{"formula": "tetragonal ZnNb", "sg": "P4/mmm", "xc": "DFT-r2SCAN", "mean Bader charge (Nb) [e]": 0.59, "mean Bader charge (Zn) [e]": -0.59}
{"formula": "trigonal Al3BiTe6", "sg": "P-31m", "xc": "r2SCAN+rVV10", "bulk modulus [GPa]": 29}